First-principles data

r2SCAN+rVV10 gives InSbSi$_{2}$Te$_{6}$ (R3) a shear modulus μ of 14 GPa and a tensile modulus of 36 GPa.
DFT (r2SCAN) gives HfCuSi (P4/nmm) a shear modulus μ of 102 GPa, a tensile modulus of 254 GPa, a transverse contraction ratio of 0.24, a volumetric mass density of 9.89 g/cm^3, a bulk modulus of 163 GPa and a universal anisotropy index A^U of 0.16.
DFT (r2SCAN) predicts that ordered Sc$_{3}$In$_{0.75}$Al$_{0.25}$ (P4/mmm) has a shear modulus μ of 44.2 GPa, a tensile modulus of 108 GPa, a transverse contraction ratio of 0.23, a volumetric mass density of 4.14 g/cm^3, a bulk modulus of 65.9 GPa and a universal anisotropy index A^U of 0.20.
DFT (r2SCAN) gives Ti2Rh3Pt3 (Pmmm) a shear modulus μ of 145 GPa, a tensile modulus of 368 GPa, a transverse contraction ratio of 0.26, a volumetric mass density of 14.2 g/cm^3, a bulk modulus of 260 GPa and a universal anisotropy index A^U of 0.29.
DFT (r2SCAN) gives Zr$_{3}$CoAl$_{3}$Sn$_{2}$ (P$\bar{6}$2m) a shear modulus μ of 63.6 GPa, a tensile modulus of 160 GPa, a transverse contraction ratio of 0.26, a volumetric mass density of 6.34 g/cm^3, a bulk modulus of 111 GPa and a universal anisotropy index A^U of 0.45.
DFT (r2SCAN) predicts that RhAu2Zn8 (C2/m) has a shear modulus μ of 20.6 GPa, a tensile modulus of 57.9 GPa, a transverse contraction ratio of 0.40, a volumetric mass density of 10 g/cm^3, a bulk modulus of 94.7 GPa and a universal anisotropy index A^U of 6.0.
DFT (r2SCAN) gives Mg$_{2}$PdPt (I4/mmm) a shear modulus μ of 49.2 GPa, a tensile modulus of 130 GPa, a transverse contraction ratio of 0.32, a volumetric mass density of 9.35 g/cm^3, a bulk modulus of 120 GPa and a universal anisotropy index A^U of 2.0.
DFT (r2SCAN) predicts that Nb4GaAlC2 (P-6m2) has a shear modulus μ of 117 GPa, a tensile modulus of 291 GPa, a transverse contraction ratio of 0.24, a volumetric mass density of 7.05 g/cm^3, a bulk modulus of 187 GPa and a universal anisotropy index A^U of 0.20.
DFT (r2SCAN) gives Sc3Hf6Ir6PdPt2Bi3Sb6 (P3m1) a shear modulus μ of 65 GPa and a tensile modulus of 170 GPa.
DFT (r2SCAN) predicts that ZnBe$_{3}$Se$_{4}$ (P$\bar{4}$3m) has a shear modulus μ of 47 GPa and a tensile modulus of 117 GPa.
r2SCAN+rVV10 predicts that TlOsBr$_{6}$ (C2/c) has a shear modulus μ of 5.4 GPa, a tensile modulus of 14.4 GPa, a transverse contraction ratio of 0.33, a volumetric mass density of 5.97 g/cm^3, a bulk modulus of 13.9 GPa and a universal anisotropy index A^U of 3.8.
DFT (r2SCAN) predicts that TaNbNiPd (P4mm) has a shear modulus μ of 70.4 GPa, a tensile modulus of 190 GPa, a transverse contraction ratio of 0.35, a volumetric mass density of 11.8 g/cm^3, a bulk modulus of 212 GPa and a universal anisotropy index A^U of 1.2.
DFT (r2SCAN) gives Ba(O$_{2}$)$_{2}$ (P2$_{1}$/c) a shear modulus μ of 14.8 GPa, a tensile modulus of 38.2 GPa, a transverse contraction ratio of 0.29, a volumetric mass density of 3.94 g/cm^3, a bulk modulus of 27.5 GPa and a universal anisotropy index A^U of 1.0.
DFT (r2SCAN) gives SrAg$_{2}$O$_{4}$ (I4$_{1}$/a) a shear modulus μ of 41.6 GPa, a tensile modulus of 110 GPa, a transverse contraction ratio of 0.32, a volumetric mass density of 6.34 g/cm^3, a bulk modulus of 98.6 GPa and a universal anisotropy index A^U of 1.2.
DFT (r2SCAN) gives Ti$_{3}$CSe$_{3}$ (P2$_{1}$/m) a shear modulus μ of 53.1 GPa, a tensile modulus of 125 GPa, a transverse contraction ratio of 0.18, a volumetric mass density of 5.44 g/cm^3, a bulk modulus of 61.1 GPa and a universal anisotropy index A^U of 0.39.
DFT (r2SCAN) predicts that La6RhIr (P-31c) has a shear modulus μ of 14.2 GPa, a tensile modulus of 37.6 GPa, a transverse contraction ratio of 0.33, a volumetric mass density of 6.61 g/cm^3, a bulk modulus of 36.1 GPa and a universal anisotropy index A^U of 0.11.